Simulation summary

## Hf2Ta3As4 (Cm)
DFT (r2SCAN) results
volume of the unit cell (Z = 2): 355.7 Å³

## TiZrCrN3 (I4mm)
SevenNet-0 (machine-learned potential) results
volume of the conventional unit cell (Z = 2): 125.3 Å³

## magnesium plumbide (Fm-3m)
DFT (r2SCAN) results
unit-cell volume: 318.6 Å³
number of formula units Z: 4

## ZrPtSi2 (Cmcm)
DFT-PBEsol results
volume of the conventional unit cell: 258.9 Å³
number of formula units Z: 4

## MgSb2 (P21/m)
PET-MAD-S 1.6 (machine-learned potential) results
remark: doubtful: it relaxed to a cell whose proportions differ from the given one's by over 8%
cell volume V: 182.2 Å³
number of atoms in the cell: 6

## Ba3SrGe2O6 (P-3m1)
DFT (r2SCAN) results
unit cell volume: 223.6 Å³
number of atoms in the cell: 12

## Y3InN4 (R-3m)
DFT (r2SCAN) results
unit cell volume (hexagonal axes): 338.9 Å³
number of atoms in the cell: 24

## TiCu2Al3 (P4/mmm)
DFT-PBEsol results
unit cell volume (Z = 1): 82.98 Å³

## SnMoS2Se2 (P-3m1)
rev-vdW-DF2 results
unit cell volume (6 atoms): 129.2 Å³
volume per atom: 21.54 Å³

## CuAu5 (P2/m)
MACE-MPA-0 (machine-learned potential) results
unit cell volume (Z = 1): 103.1 Å³

## cubic perovskite KNiF3 (Pm-3m)
DFT (r2SCAN) results
remark: not the ground state
unit cell volume: 64.38 Å³
number of atoms in the cell: 5

## PbSiO3 (P2/c)
DFT-PBEsol results
unit cell volume: 894.0 Å³
number of atoms in the cell: 60
volume per atom: 14.90 Å³

## MoRu4Ni3 (Pmm2)
vdW-DF2 results
volume of the conventional unit cell: 112.5 Å³
number of atoms in the cell: 8

## AlPdNiIn (F-43m)
HSEsol results
cell volume V (Z = 4): 230.6 Å³
volume per atom: 14.41 Å³

## V6CoAl (Pm-3)
DFT (r2SCAN) results
volume of the conventional unit cell: 103.2 Å³
number of atoms in the cell: 8

## Sb(NH3)Cl5 (Cm)
optB86b-vdW results
cell volume (Z = 2): 464.4 Å³